| formula | symmetry | method | result |
|---|---|---|---|
| hexagonal MnPtGa | P63/mmc | DFT-PBE | volume of the conventional unit cell (6 atoms) 90.42 Å³ |
| Tl2CuBeF6 | Cmcm | DFT (r2SCAN) | volume of the conventional unit cell 624.8 Å³; number of atoms in the cell 40 |
| monoclinic Pt8NiAg | P2/m | EAM (force field) | volume of the conventional unit cell (10 atoms) 147.2 Å³; volume per atom 14.71 Å³ |
| triclinic Tl2InTaS5 | P-1 | DFT (r2SCAN) | volume of the conventional unit cell 976.7 Å³; number of formula units Z 4; volume per atom 27.13 Å³ |